Formula & Space group & Method & Remark & Result \\
\hline
Ba2Pt4CuSb3 & C2 & r2SCAN meta-GGA & - & total spin moment per formula unit 0.00 μB \\
Ruddlesden-Popper Ba2SnO4 & I4/mmm & r2SCAN meta-GGA & - & magnetic moment 0.00 μB per formula unit \\
BaCaMgP2 & Cmc21 & r2SCAN meta-GGA & - & magnetic moment per formula unit 0.00 μB \\
BaLuCuFeO5 & P4mm & r²SCAN+rVV10 & not the ground state & net magnetic moment 4.87 μB per formula unit \\
TiBiFe2O6 & R3 & DFT (PBE) & - & net magnetic moment 0.14 μB per formula unit \\
BaCa7Mg4O12 & P3m1 & PBE0 & - & magnetic moment 0.00 μB per formula unit \\
Cu2PdBr6 & P-3 & r2SCAN meta-GGA & - & magnetic moment 0.00 μB/formula unit \\
GdKSe2 & R-3m & PBEsol+SOC & other calculations of this phase find no net moment & net magnetic moment 6.95 μB per formula unit \\
La3FeO6 & Cmc21 & r2SCAN meta-GGA & - & total magnetic moment 5.0 μB/formula unit \\
Ir3Si & Cmcm & r2SCAN meta-GGA & - & net moment 0.00 μB per formula unit \\
rocksalt PuSb & - & DFT (PBEsol) & other calculations of this phase find no net moment & total spin moment 5.02 μB per formula unit \\
CuAl2O4 & Fd-3m & AM05 & - & total spin moment 1.00 μB per formula unit \\
KVS2 & C2/c & r²SCAN+rVV10 & - & net moment per formula unit 0.00 μB \\
H2SiO & I41 & r²SCAN+D4 & - & magnetic moment per formula unit 0.00 μB \\
RbAs4O6F & P1 & rev-vdW-DF2 & - & magnetic moment 0.00 μB/formula unit \\
FeBiO3 & Pm-3m & DFT-LDA & another spin order may be lower & magnetic moment 2.99 μB/formula unit \\